Simulation summary

formula  space group  theory  volume-specific absorption cross-section σ_abs/V of a small sphere in H₂O (400–700 nm) [μm²/μm³]  volume-specific absorption cross-section σ_abs/V of a small sphere in H₂O (700–1350 nm) [μm²/μm³]
LaCu2AsN  Cmcm  r²SCAN  13  12